Formula	Space group	Method	Result
CuSnO2	No. 99	rev-vdW-DF2	unit-cell volume (Z = 1) 64.03 Å³; volume per atom 16.01 Å³
Cs2Rb2PdTe2Cl2	No. 65	r²SCAN+rVV10	unit cell volume (Z = 2) 652.7 Å³
Zr3CoNi2Ga3	No. 189	DFT (r2SCAN)	cell volume (Z = 1) 139.5 Å³; volume per atom 15.50 Å³
SrGa2Te4	Cccm	DFT (r2SCAN)	cell volume 945.8 Å³; number of atoms in the cell 28
Li2PtSn	No. 216	DFT (r2SCAN)	conventional cell volume (Z = 4) 250.7 Å³
ZrTa2Mo3C6	No. 10	DFT (PBEsol)	unit-cell volume 129.9 Å³; number of atoms in the cell 12
PtCu3	No. 166	EAM (force field)	conventional cell volume (hexagonal axes, Z = 3) 148.1 Å³
CdSiMoO6	No. 149	PET-MAD-S 1.6 (machine-learned potential)	volume of the conventional unit cell 100.5 Å³; number of formula units Z 1
InScCu2O2Te2	No. 99	hybrid DFT (HSE06)	cell volume (8 atoms) 141.1 Å³
ZrS2	No. 164	CHGNet 0.3.0+D3(BJ) (machine-learned potential)	conventional cell volume 68.29 Å³; number of formula units Z 1; volume per atom 22.76 Å³
TaBe3	No. 166	DFT (r2SCAN)	cell volume (hexagonal axes) 373.7 Å³; number of formula units Z 9; volume per atom 10.38 Å³
Eu2STe	No. 123	DFT (PBE)	volume of the unit cell 120.5 Å³; number of atoms in the cell 4
Ir2SbAsS2	No. 4	DFT (r2SCAN)	cell volume 210.9 Å³; number of atoms in the cell 12; volume per atom 17.57 Å³
PtRu3	No. 187	DFT (PBEsol)	unit-cell volume (Z = 1) 55.10 Å³
Ag3AuSn6	No. 14	DFT (r2SCAN)	cell volume 473.2 Å³; number of formula units Z 2
Ba4Ir2O9	No. 150	DFT (r2SCAN)	cell volume (45 atoms) 751.1 Å³; volume per atom 16.69 Å³
La3Bi5O12	No. 2	r²SCANh	unit cell volume (40 atoms) 710.0 Å³
TaO(AsO4)	No. 36	hybrid DFT (HSE06)	cell volume (Z = 4) 442.7 Å³
Sc2TaC2Br	No. 187	DFT (r2SCAN)	unit-cell volume (6 atoms) 87.06 Å³
PtSn4-type IrSn4	-	DFT (r2SCAN)	conventional cell volume (Z = 4) 463.8 Å³
RbAsClF3	No. 2	DFT (r2SCAN)	unit-cell volume 247.6 Å³; number of atoms in the cell 12
TiCoPtAl	Pmma	SevenNet-0 (machine-learned potential)	unit cell volume (Z = 2) 112.6 Å³; volume per atom 14.08 Å³
Cs2NaAlCl6	No. 225	r²SCAN+D3(BJ)	unit-cell volume (Z = 4) 1064 Å³
Bi3O4I	P4/mmm	DFT-LDA	unit cell volume (8 atoms) 145.9 Å³
YRu	No. 194	PET-OMAD-S (machine-learned potential)	conventional cell volume 88.64 Å³; number of formula units Z 2; volume per atom 22.16 Å³
Cs2PaF7	No. 15	DFT (PBEsol)	cell volume V (Z = 4) 726.9 Å³
Ba3CaMoO7	No. 11	DFT (r2SCAN)	volume of the unit cell (Z = 2) 384.0 Å³
RuSi4P4	No. 1	DFT (r2SCAN)	unit cell volume (9 atoms) 151.4 Å³
Sn3Ge5	P-43m	SCAN	unit cell volume 216.7 Å³; number of atoms in the cell 8
BaLa4PtSi4	No. 63	DFT (r2SCAN)	volume of the unit cell (Z = 4) 1076 Å³
K2BaGeO4	No. 82	SevenNet-0 (machine-learned potential)	volume of the conventional unit cell 335.7 Å³; number of formula units Z 2
Ba2Cu3S5	No. 65	DFT (r2SCAN)	unit-cell volume (Z = 2) 479.8 Å³